With PBEsol, we obtain for CuMnGaS3 in P1 (remark: another spin order may be lower) a total spin moment of 5.00 μB per formula unit.
With rev-vdW-DF2, we obtain for Al$_{4}$C$_{2}$SeS in P3m1 a total spin moment of 0.00 μB per formula unit.
Calculations on CaThI$_{4}$ in P3m1 with r²SCAN+rVV10 yield a total spin moment of 0.00 μB per formula unit.
Calculations on Ba$_{2}$BiAt in I4$_{1}$/amd with r²SCAN+rVV10 yield a total spin moment of 0.00 μB per formula unit.
Calculations on FeZnSSe in Cm with PBE yield a total spin moment of 0.00 μB per formula unit.
Calculations on Ca5Ag2N4 in P4/ncc with r2SCAN yield a total spin moment of 0.00 μB per formula unit.
Calculations on Sr3(BO3)2 in R-3c with r2SCAN yield a total spin moment of 0.00 μB per formula unit.
Calculations on Co$_{2}$PtNi$_{4}$ in Imm2 with PBEsol (remark: another spin order may be lower) yield a total spin moment of 6.38 μB per formula unit.
With r2SCAN, we obtain for Nd$_{28}$C$_{2}$O$_{41}$ in P$\bar{1}$ (remark: 4f moments left out) a total spin moment of 0.00 μB per formula unit.
Calculations on NaAl$_{5}$Ti$_{2}$O$_{12}$ in Pbam with r²SCANh yield a total spin moment of 0.00 μB per formula unit.
With r2SCAN, we obtain for Fe$_{4}$Co$_{5}$ in I4/mmm a total spin moment of 20.89 μB per formula unit.
With PBE, we obtain for LaGa$_{2}$Sn$_{2}$ in P4/nmm a total spin moment of 0.00 μB per formula unit.